Computed values

| Formula | Symmetry | Case | Method | Remark | Result |
|---|---|---|---|---|---|
| orthorhombic CaGe2O5 | - | germanium interstitial, in the growth environment that most promotes this defect | r2SCAN with HSE06 band edges | further charges may be stable | E_f(q = +4, E_F = E_VBM) -6.62 eV; E_f(q = +3, E_F = E_VBM) -3.28 eV; E_f(q = +1, E_F = E_VBM) 2.44 eV; E_f(q = 0, E_F = E_VBM) 5.71 eV |
| CTaV | P2_1/m, no. 11 | - | optB88-vdW | - | computed bandgap 0.0 eV |
| MgO6Zn5 | P-4m2, no. 115 | nickel at the zinc position (site 1 of 3), 1-in-20 replacement | r2SCAN | - | total spin magnetic moment of the cell 2 μB; largest atomic spin magnetic moment 1.644 μB |
| ScPd12In3 | P4/mmm | - | r2SCAN | - | plasma frequency ω_p 3.97 eV; Fermi velocity v_F (rms) 3.71 ×10⁵ m/s; ρ_0λ product 13.5 ×10⁻¹⁶ Ω m²; ω_p,min 2.97 eV; largest principal value of ω_p 4.38 eV; ρλ product along the best axis 11.7 ×10⁻¹⁶ Ω m² |
| MgSbZr | P4/nmm, no. 129 | - | r2SCAN | - | optical absorption per unit volume of a small spherical particle in water between 400 and 700 nm 7.7 μm²/μm³; optical absorption per unit volume of a small spherical particle in water between 700 and 1350 nm 2.3 μm²/μm³ |
| AsCo5 | Cmmm, no. 65 | - | r2SCAN | doubtful | wavenumber of the lowest-lying optical phonon at the Brillouin zone centre (negative if imaginary) 104.4 cm^-1 |
| AsHgNaO4 | Cmcm, no. 63 | - | r2SCAN | - | conduction-band effective mass 0.34 m_e |
| Hg3Tb | P6_3/mmc, no. 194 | - | r2SCAN | - | nearest-neighbour Hg–Hg distance 3.11 Å; nearest-neighbour Tb–Hg distance 3.13 Å |
| CuF6GaK | P2_1/c, no. 14 | - | HSE06 | - | computed E_g^dir 4.97 eV |
| AgCr2Te4 | Fd-3m, no. 227 | (110) facet, a half layer of Te termination above AgCrTe2 | r2SCAN+rVV10 | - | WF 5.2 eV |
| V2Co3 | I4/mmm | - | PBEsol | - | formation energy per atom -0.1 eV atom⁻¹ |
| GaIr3V2 | P4/mmm, no. 123 | - | r2SCAN | - | orbital-resolved DOS at E_F for V 3d (eV⁻¹ per V atom) 1.08; orbital-resolved DOS at E_F for Ir 5d (eV⁻¹ per Ir atom) 0.32; orbital-resolved DOS at E_F for Ga 4s (eV⁻¹ per Ga atom) 0.022; orbital-resolved DOS at E_F for Ga 4p (eV⁻¹ per Ga atom) 0.080 |
| Sc4PdCuGa2 | R-3m | - | r2SCAN | - | mean atomic volume 18 Å³ per atom |
| BSe2Zr3 | Fddd, no. 70 | - | r2SCAN | - | V_zz at the B nucleus 0.06 ×10²¹ V/m²; asymmetry parameter of the electric field gradient at B 0.95; B quadrupolar coupling magnitude 0.058 MHz; maximum boron nuclear quadrupole resonance (NQR) frequency 0.033 MHz |
| KGdP2O7·2H2O | P2_1/c, no. 14 | - | HSE06 | - | computed bandgap 6.8 eV |
| Cl12CoSc7 | R-3, no. 148 | - | r2SCAN | - | nearest-neighbour Co–Sc distance 2.38 Å; nearest-neighbour Sc–Cl distance 2.51 Å |